DFT results

β-MnNi, (110) surface plane / BEEF-vdW, on RPBE's structures / adsorption energy of O by BEEF-vdW -0.63 eV
La2NiSn3 (space group Cm) / r2SCAN meta-GGA / unscreened plasma energy of free electrons 1.76 eV / least unscreened plasma energy over polarisations 1.53 eV / lowest plasmon 13.00 eV / plasmonic quality −ε1/ε2 at 633 nm 0.02 / sunlight absorbed by an opaque piece 44 % / daylight through a 10 nm film 25 %
Tb₄Ga₂O₉ (space group P2₁/c), (101̄) surface plane / r2SCAN meta-GGA / surface energy 1.09 J/m²
Zn₂B₂O₅ (space group P1̄) / r2SCAN meta-GGA / mean Bader basin volume (Zn) 9.0 Å³ / mean Bader basin volume (B) 1.5 Å³ / mean Bader basin volume (O) 13.2 Å³
BaLaAgS₃ (space group Cmcm), uniaxial [001] strain of +3% / DD-RSH-CAM / calculated smallest direct gap 3.473 eV
Sc4GaC2Sb (space group P-6m2) / r2SCAN meta-GGA / states at the Fermi level per eV per atom of its element (Sc 3d) 0.23 / states at the Fermi level per eV per atom of its element (Ga 4s) 0.045 / states at the Fermi level per eV per atom of its element (Ga 4p) 0.32 / states at the Fermi level per eV per atom of its element (C 2p) 0.017 / states at the Fermi level per eV per atom of its element (Sb 5s) 0.015 / states at the Fermi level per eV per atom of its element (Sb 5p) 0.31
TiVMnN (space group I4mm) / r2SCAN meta-GGA / mean field temperature 2880 K / Curie Weiss temperature -2600 K
chalcopyrite-type ZnSiP₂ / r2SCAN meta-GGA / electronic permittivity by r2SCAN 9.49 [observed: electronic permittivity 9.26 (in the basal plane, 300 K, infrared reflectivity)]
ScCo2Ni4 (space group I4/mmm) / r2SCAN meta-GGA (remark: metallic, and in good metals electrons carry most of the heat) / bulk over shear modulus 2.54 / longitudinal sound speed 5.86 km/s / transverse sound speed 2.98 km/s / mean sound speed 3.33 km/s / Debye temperature 433 K / minimum lattice thermal conductivity 1.2 W/(m K)
V₁₀Ga₆N (space group P3̄1m) / r2SCAN meta-GGA / net moment 0.02 μB per atom
ZrRu2IrB (space group P4/mmm) / r2SCAN meta-GGA / field gradient's asymmetry (B) 0.00
Ba₂OsH₆ (space group Fm3̄m), electrons as charge carriers / HSE06 + SOC / highest power factor over relaxation time (300 K) 36 ×10¹⁰ W/(m K² s) / highest power factor over relaxation time (600 K) 60 ×10¹⁰ W/(m K² s) / highest power factor over relaxation time (900 K) 79 ×10¹⁰ W/(m K² s)
Cu2InBO4 (space group I-4) / SevenNet-0 (machine-learned potential) (remark: without LO-TO splitting) / top optical phonon 813 cm⁻¹
ordered Cd₀.₅Zn₀.₅Te (space group Cm) / HSE06 + SOC / undoped conductivity over relaxation time (900 K) 0.00021 ×10¹⁸ per Ω m s
MnNiN2 (space group I-42d) / HSE06 hybrid DFT / density of states within about 0.4 eV of the Fermi level 0.518 states/eV per atom
La₈AuZn₂ (space group C2/m), (010) surface plane, 7.8-Å-thick slab / r2SCAN+D3(BJ) / surface energy 1.00 J/m²